SrBiO3 in R-3, #148
functional: r2SCAN
EFG V_zz (Sr): 7.84 ×10²¹ V/m²
EFG asymmetry parameter η at the Sr site: 0.00
Sr quadrupolar coupling magnitude: 57.8 MHz
highest Sr NQR frequency: 9.64 MHz
EFG V_zz (O): 10.2 ×10²¹ V/m²
EFG asymmetry parameter η at the O site: 0.10

TlCuTiTe3 in P2_1/m, #11
functional: r2SCAN+rVV10
pressure coefficient of the band gap dE_g/dP: -15.7 meV/GPa
theoretical band gap volume deformation potential: 0.55 eV
theoretical rate of change of the minimum vertical gap with the natural logarithm of volume: 0.49 eV
hydrostatic bulk modulus: 34.8 GPa

Pd6Ag5S in Immm, #71
functional: r2SCAN
CIE L*: 79
colour parameter a*: 1
yellowness (b*): 5
C* value in CIELAB color space: 5

ScHf3Pd4 in Pm, #6
functional: r2SCAN
C11: 194 GPa
C12: 139 GPa
C13: 138 GPa
C22: 206 GPa
C23: 109 GPa
C33: 154 GPa

C8H14ClGaN6S2 in P-1
functional: r2SCAN+rVV10
theoretical E_g: 1.61 eV

Cr2Pt3 in I4/mmm, #139, using the V2Pt3 cell parameters
functional: r2SCAN+SOC
theoretical E_g: 0.00 eV

Sr3PtGa3Ge2 in P31m, #157
functional: HSE12s
DOS within ~0.4 eV of E_F: 0.340 states/eV per atom

Co5Ni in P4/mmm, #123
functional: SevenNet-0 (machine-learned potential)
bulk modulus B_0: 148 GPa